Simulation summary

Stillinger-Weber (force field) gives Zn3S2Se (space group P63mc) a conventional cell volume of 250.5 Å³ and a number of formula units Z of 2.
PBEsol gives CdRu₂P (space group Cmcm) a conventional cell volume of 239.3 Å³ and a number of atoms in the cell of 16.
PBEsol predicts that ZrSiC2 (space group P63mc) has a conventional cell volume of 104.8 Å³ and a number of formula units Z of 2.
r2SCAN+U predicts that FeSiO4 (space group Cmcm) has a conventional cell volume of 251.3 Å³ and a number of atoms in the cell of 24.
PET-OMat-S (machine-learned potential) predicts that PtPdAuGa (space group P4mm) has a conventional cell volume (4 atoms) of 63.11 Å³.
PET-MAD-S 1.6 (machine-learned potential) gives MgCdZn₃Se₅ (space group R3m) a conventional cell volume (hexagonal axes) of 738.5 Å³ and a number of formula units Z of 3.
PBE gives beta-NaFeO2-type MgSiN₂ a conventional cell volume (16 atoms) of 173.3 Å³ and a volume per atom of 10.83 Å³.
PBE+U predicts that HoInV2O8 (space group P4/nnc) has a conventional cell volume (24 atoms) of 278.9 Å³.
PBEsol predicts that Mg₂Ag₃In (space group Cmmm) has a conventional cell volume of 435.4 Å³, a number of atoms in the cell of 24 and a volume per atom of 18.14 Å³.
rev-vdW-DF2 predicts that Li₂GeI₄ (space group I4/mmm) has a conventional cell volume of 499.4 Å³, a number of formula units Z of 2 and a volume per atom of 35.67 Å³.
r2SCAN predicts that PbTi₃O₇ (space group C2) has a conventional cell volume (Z = 2) of 258.3 Å³.
r2SCAN gives Cd4ZnS5 (space group R3m) a conventional cell volume (hexagonal axes) of 725.4 Å³ and a number of atoms in the cell of 30.
r2SCAN predicts that Lu₂Pt₃Sn₃ (space group P6₃/mcm) has a conventional cell volume of 348.2 Å³ and a number of formula units Z of 2.
HISS predicts that MnPt₂Ni₂ (space group C2/m) (remark: doubtful) has a conventional cell volume (Z = 2) of 142.0 Å³ and a volume per atom of 14.20 Å³.
r2SCAN gives CaCo2Sn2 (space group I4/mmm) a conventional cell volume (10 atoms) of 197.8 Å³.
EAM (force field) gives Fe₂Ni₃ (space group I4/mmm) a conventional cell volume (Z = 2) of 112.2 Å³.